| Compound | Symmetry | Functional | Result |
|---|---|---|---|
| CoC₂N₄H₂ | Pnnm | DFT-r2SCAN | c-axis hole mass m_h,c 3.0 m_e; a-axis hole effective mass 4.0 m_e; hole effective mass along b 4.4 m_e |
| PaPuCl₅ | P2₁/m | r2SCAN+rVV10 | hole effective mass along b 2.9 m_e; [101] hole mass 14 m_e |
| RbInMo₂O₈ | Pnma | DFT-r2SCAN | a-axis hole effective mass 3.7 m_e; hole effective mass along b 13 m_e; c-axis hole mass m_h,c 21 m_e |
| PaS3 | P21/m | r2SCAN+rVV10 | m* of holes at 4° from the normal to (001) 1.1 m_e; hole effective mass along b 2.1 m_e; effective hole mass along a direction 4° from the a axis 4.7 m_e |
| CsZn2CrBr8 | R-3 | r2SCAN+U+rVV10 | hole effective mass in the ab plane 3.3 m_e; c-axis hole mass m_h,c 45 m_e |
| RbLiZnO₂ | I4̄m2 | DFT-r2SCAN | hole effective mass in the ab plane 3.5 m_e; c-axis hole mass m_h,c 3.3 m_e |
| C₂₄H₃₂N₂O₄ | P1̄ | r2SCAN+rVV10 | m_h* at 9° from [101̄] 1.3 m_e; effective hole mass along a direction 24° from the a axis 10 m_e; effective hole mass at 6 degrees from the direction perpendicular to the a–c plane 15 m_e |
| C₁₄H₁₉NO₄ | P1̄ | r2SCAN+rVV10 | hole effective mass at 6° from the c axis 5.7 m_e; m_h* (25° from b) 12 m_e; hole mass 23° off the bc-plane normal 42 m_e |
| RbZnVCl6 | C2 | r2SCAN+U+rVV10 | hole effective mass along b 9.6 m_e; effective hole mass along a direction 5° from the a axis 26 m_e |
| C₅H₉Br₃O₂ | P2₁/m | r2SCAN+rVV10 | effective hole mass along a direction 5° from the a axis 1.5 m_e; hole effective mass along b 9.2 m_e; m* of holes at 5° from the normal to (001) 24 m_e |
| TlAuI₃ | C2/m | r2SCAN+rVV10 | c-axis hole mass m_h,c 0.45 m_e; hole effective mass along b 0.60 m_e; hole effective mass perpendicular to the bc plane 1.7 m_e |
| Rb₂TeSe₄ | C2/m | r2SCAN+rVV10 | hole effective mass along b 0.53 m_e; m* of holes at 13° from the normal to (001) 0.62 m_e; effective hole mass along a direction 13° from the a axis 1.5 m_e |
| C₁₀H₁₀ClN₃O₂S | P1̄ | r2SCAN+rVV10 | m_h* at 10° from [111] 3.4 m_e; hole mass 29° off the bc-plane normal 4.1 m_e; m_h* at 17° from [11̄1] 13 m_e |
| Cs3Rb3CaCl8 | R-3m | r2SCAN+rVV10 | hole effective mass in the ab plane 5.9 m_e; c-axis hole mass m_h,c 3.8 m_e |
| LaB5O9 | P21/c | DFT-r2SCAN | effective hole mass along a direction 5° from the a axis 4.7 m_e; m* of holes at 5° from the normal to (001) 12 m_e; hole effective mass along b 14 m_e |
| Cs₂ReBr₅Cl | I4mm | r2SCAN+rVV10 | hole effective mass in the ab plane 3.4 m_e; c-axis hole mass m_h,c 1.7 m_e |